{"compound": "C10H7ClN2", "space_group": "P21/c", "method": "r²SCAN+rVV10", "unit cell volume (Z = 4) [Å³]": 860.8}